Simulation summary

r2SCAN meta-GGA run on LiCdPO4 (space group I-4) finished: lowest ω_opt(Γ) (< 0 if imaginary) = 131.3 cm-1, average high-frequency dielectric constant = 2.658, long-wavelength refractive index n_∞ averaged over polarisation directions = 1.630, n_e − n_o = 0.009
r2SCAN+rVV10 run on SrSnS2 (space group Pmn21) finished: elastic constant C11 = 94.2 GPa, elastic constant C12 = 16.4 GPa, elastic constant C13 = 45.0 GPa, elastic constant C22 = 116 GPa, elastic constant C23 = 15.0 GPa, elastic constant C33 = 73.9 GPa
PET-MAD-S 1.6 (machine-learned potential) run on RbLiH2BrCl3 (space group P1) finished: bulk modulus B_0 = 13 GPa
r2SCAN meta-GGA run on Hf2NiZn (space group P4/mmm) finished: unscreened Drude plasma frequency ħω_p = 3.33 eV, lowest bare plasma energy over all polarisations = 2.39 eV, position of the lowest plasmon resonance = 15.23 eV, absorptance averaged over the solar spectrum in the opaque limit = 45 %, light transmittance τ_v of a 10 nm layer = 27 %, hyperbolic bandwidth = 0.00 eV
r2SCAN+rVV10 run on PdSb3 (space group Im-3) finished: atomic volume = 26.5 Å³ per atom
r2SCAN meta-GGA run on Sc3Pd2Au3 (space group P-62m) finished: unscreened Drude plasma frequency ħω_p = 3.56 eV, lowest bare plasma energy over all polarisations = 3.16 eV, position of the lowest plasmon resonance = 11.00 eV, Q_LSP (−ε′/ε″) at 633 nm = 0.13, absorptance averaged over the solar spectrum in the opaque limit = 42 %, light transmittance τ_v of a 10 nm layer = 30 %
r2SCAN+rVV10 run on C24H26N4Ni2O16 (space group P-1) finished: elastic constant C11 = 36.9 GPa, elastic constant C12 = 17.1 GPa, elastic constant C13 = 22.2 GPa, elastic constant C22 = 18.8 GPa, elastic constant C23 = 15.3 GPa, elastic constant C33 = 57.7 GPa
r2SCAN meta-GGA run on Mo3Al5 (space group Fmm2) finished: E_f = -0.17 eV/atom
r2SCAN+rVV10 run on BaPdSb (space group I41md) finished: E_f = -1.02 eV/atom
r2SCAN+rVV10 with HSE06 band edges run on C6H4CsNO3 (space group P21/c), O-site Cl (ClO), site 4e at 0.14 0.49 0.16 (remark: further charges may be stable) finished: charge-state transition level (0/+) referenced to the VBM = 1.80 eV, charge-state transition level (0/+) under the CBM = 1.97 eV
r2SCAN+rVV10 run on ZrB2(10-11)/SnTe(110) (remark: this method failed a lab check: work of separation) finished: W_sep = 1.78 J/m²
r2SCAN meta-GGA run on Zr6PtGe2 (space group P-62m) finished: hyperbolic bandwidth = 0.00 eV, mean imaginary part of the interband dielectric function from 800 to 2500 nm = 37
HSE06 hybrid DFT run on BaPdIn (space group C2/m), (010) surface, 9.5 Å film (remark: doubtful: it includes the strain energy of another functional's geometry) finished: surface energy σ = 0.74 J/m²
DFT (PBEsol) run on NiPt (space group P3m1), (11-20) surface, 8.0 Å film finished: E_vac − E_F = 5.09 eV
r2SCAN meta-GGA run on LiBa3RhO6 (space group C2/c) finished: main component V_zz of the EFG tensor at Li = -0.17 ×10²¹ V/m², EFG asymmetry parameter η at the Li site = 0.68, size of the Li NMR quadrupolar coupling C_Q = 0.165 MHz, highest nuclear quadrupole resonance frequency of lithium = 0.088 MHz, main component V_zz of the EFG tensor at Rh = 13.1 ×10²¹ V/m², EFG asymmetry parameter η at the Rh site = 0.17
HSE06 hybrid DFT run on zinc-blende SiGe (space group F-43m), Sn on Ge's site next to a vacancy of Ge, an ordered alloy (remark: Sn_Ge–v_Ge(0) can rearrange into a lower defect; Sn_Ge(0) can rearrange into a lower defect; v_Ge(0) can rearrange into a lower defect) finished: pairing energy (positive means attraction) for Fermi level at the valence band maximum = 0.41 eV, pairing energy (positive means attraction) for neutral pair from neutral constituents = 0.41 eV
r2SCAN meta-GGA run on Sc6NiRu2 (space group Fmmm) finished: m(Ni) = 0.70 Bohr magnetons, m(Ru) = 0.16 Bohr magnetons
r2SCAN with hybrid band edges run on amorphous Al0.8Er0.2O1.5/ML WSe2 interface (remark: a learned potential made the glass; this method failed its lab check; 4f levels left out) finished: electron barrier height = 1.662 eV, hole barrier height = 3.405 eV
r2SCAN+rVV10 run on ordered Ba0.5Sr0.5Te (space group P4/mmm), at 300 K finished: median heat-carrier MFP = 30 nm, median v_g of heat-carrying phonons = 1.7 km/s, median lifetime of heat-carrying phonons = 15 ps
r2SCAN meta-GGA run on Hf7TiO16 (space group P-1) (remark: without LO-TO splitting) finished: maximum zone-center phonon frequency (no LO-TO splitting) = 794 cm-1
r2SCAN+rVV10 run on Ag(111)/GdGaO3(100) finished: minimum interfacial distance = 2.30 Å, interface dipole Δ = 0.653 eV
r2SCAN meta-GGA run on sodium hydride, H vacancy diffusion, rock-salt, q=+1 finished: hopping barrier ΔE_m for the shortest site-to-site jump (3.39 Å) = 0.49 eV
r2SCAN meta-GGA run on RbLi2YCl6 (space group R-3) (remark: doubtful) finished: harmonic average of the effective mass of holes over crystal directions = 1.577 m_0
r2SCAN meta-GGA run on HfIr2Zn (space group Fm-3m) finished: Im ε_inter at ħω = 0.5 eV = 48, Im ε_inter at ħω = 0.75 eV = 45, Im ε_inter at ħω = 1 eV = 42, Im ε_inter at ħω = 1.25 eV = 40, Im ε_inter at ħω = 1.5 eV = 39, Im ε_inter at ħω = 2 eV = 24